{"formula": "FeRh5Ga6", "sg": "Immm", "xc": "r2SCAN", "unit-cell volume [Å³]": 319.4, "number of formula units Z": 2}
{"formula": "Cs2CdHgSb2", "sg": "P-6m2", "xc": "PBEsol", "conventional cell volume [Å³]": 235.9, "number of formula units Z": 1}
{"formula": "Pt₅Ti₃", "sg": "Fmmm, No. 69", "xc": "r2SCAN", "volume of the conventional unit cell (Z = 4) [Å³]": 488.6}
{"formula": "AcBO₃", "sg": "Pnma, No. 62", "xc": "r2SCAN", "volume of the conventional unit cell (Z = 4) [Å³]": 270.8, "volume per atom [Å³]": 13.54}
{"formula": "Ru₂BaB₂", "sg": "I4/mmm, No. 139", "xc": "r2SCAN", "unit cell volume (10 atoms) [Å³]": 180.8}
{"formula": "VCdNaO₄", "sg": "Cmcm, No. 63", "xc": "r2SCAN", "unit-cell volume (Z = 4) [Å³]": 374.4, "volume per atom [Å³]": 13.37}
{"formula": "RuHf₂Te₂", "sg": "I4/mmm, No. 139", "xc": "r2SCAN+rVV10", "volume of the unit cell [Å³]": 227.5, "number of formula units Z": 2}
{"formula": "AlBNAs", "sg": "P-6m2", "xc": "PBE+D3(BJ)", "unit cell volume [Å³]": 60.72, "number of formula units Z": 1, "volume per atom [Å³]": 15.18}
{"formula": "Pb₂GeCl₆", "sg": "P2₁/c, No. 14", "xc": "r2SCAN+rVV10", "volume of the conventional unit cell (36 atoms) [Å³]": 927.4}
{"formula": "cubic perovskite TiPbO₃", "xc": "PBE", "unit cell volume (Z = 1) [Å³]": 62.44}
{"formula": "LaSnO", "sg": "P4/nmm", "xc": "r2SCAN", "conventional cell volume (6 atoms) [Å³]": 140.8}
{"formula": "AuPd₅Fe₆", "sg": "Immm, No. 71", "xc": "r2SCAN", "cell volume (Z = 2) [Å³]": 333.4}
{"formula": "α-Ta₂C", "sg": "P3̄m1, No. 164", "xc": "r2SCAN+SOC", "unit cell volume (Z = 1) [Å³]": 41.35, "volume per atom [Å³]": 13.78}
{"formula": "GaMnSr₂O₅", "sg": "Ima2, No. 46", "xc": "r2SCAN+rVV10", "volume of the conventional unit cell (Z = 4) [Å³]": 473.4, "volume per atom [Å³]": 13.15}
{"formula": "Os2CrFeSb6As2", "sg": "Cm", "xc": "PBEsol", "unit cell volume (24 atoms) [Å³]": 473.5}
{"formula": "Ni₂Ir₄Ti₂B", "sg": "I4/mmm, No. 139", "xc": "HSE06", "unit cell volume (18 atoms) [Å³]": 229.3, "volume per atom [Å³]": 12.74}
{"formula": "ZnCr2TiO6", "sg": "R3", "xc": "r2SCAN+U", "unit cell volume (hexagonal axes, 30 atoms) [Å³]": 300.9, "volume per atom [Å³]": 10.03}
{"formula": "NiRuTiSi₂", "sg": "I4̄m2, No. 119", "xc": "PBEsol", "unit cell volume [Å³]": 137.0, "number of atoms in the cell": 10}
{"formula": "ReTaLu₂N₆", "sg": "Pc, No. 7", "xc": "r2SCAN+rVV10", "volume of the unit cell (Z = 2) [Å³]": 232.6}
{"formula": "CoLaGe₃", "sg": "I4mm, No. 107", "xc": "PBEsol", "unit-cell volume [Å³]": 181.1, "number of formula units Z": 2}
{"formula": "Pb₃Sn₃STe₅", "sg": "Cm, No. 8", "xc": "PBEsol", "cell volume [Å³]": 742.8, "number of formula units Z": 2}
{"formula": "MgIO₃Cl", "sg": "Cmce, No. 64", "xc": "r2SCAN+rVV10", "unit cell volume [Å³]": 729.6, "number of formula units Z": 8}
{"formula": "Ga₂Cu₂SeTe₃", "sg": "C2, No. 5", "xc": "PET-OMat-S (machine-learned potential)", "volume of the conventional unit cell [Å³]": 427.7, "number of formula units Z": 2}
{"formula": "Zr2FePtSbAs", "sg": "Cc", "xc": "PBEsol", "cell volume [Å³]": 450.6, "number of formula units Z": 4, "volume per atom [Å³]": 18.78}